DFT results

According to HSE06 + spin-orbit coupling, electrons as charge carriers in CdCuAgSiSe4 in I-4, No. 82 has a maximum PF/τ at 300 K of 1.5 ×10¹⁰ W/(m K² s), a maximum PF/τ at 600 K of 4.0 ×10¹⁰ W/(m K² s) and a maximum PF/τ at 900 K of 7.2 ×10¹⁰ W/(m K² s).

At the HSE06 + spin-orbit coupling level, electrons in AgCuHgGeS4 in I-4 shows a (PF/τ)_max (900 K, abs(S) ≥ 100 μV/K) of 7.6 ×10¹⁰ W/(m K² s).